Q: What does SevenNet-l3i5 (machine-learned potential) give for ScTiCu2 (space group Pmma) (remark: doubtful)?
A: The cell volume is 128.0 Å³ and the number of atoms in the cell is 8.

Q: What does r2SCAN give for Mn3Al (space group P63/mmc)?
A: The cell volume V (Z = 2) is 115.9 Å³.

Task: estimate the r2SCAN result for Ir3ZnAl2 (space group P4/mmm).
Answer: conventional cell volume 80.46 Å³, number of formula units Z 1 and volume per atom 13.41 Å³

Task: estimate the MACE-MPA-0+D3(BJ) (machine-learned potential) result for ordered Ga0.5Al0.5N (space group Pmn21).
Answer: unit-cell volume 87.27 Å³ and number of atoms in the cell 8

Task: estimate the HSE06+D3(BJ) result for NbSSe (space group R3m).
Answer: cell volume V (hexagonal axes) 345.7 Å³ and number of formula units Z 6

Q: What does MACE-MPA-0 (machine-learned potential) give for CrSi2-type tantalum digermanide?
A: The unit cell volume (Z = 3) is 145.8 Å³ and the volume per atom is 16.20 Å³.

Q: What does SCAN give for TiTaNbN3 (space group P3m1)?
A: The unit cell volume (Z = 1) is 62.02 Å³ and the volume per atom is 10.34 Å³.

Q: What does MACE-MPA-0 (machine-learned potential) give for WMoN2 (space group Imm2)?
A: The conventional cell volume is 158.9 Å³, the number of formula units Z is 4 and the volume per atom is 9.932 Å³.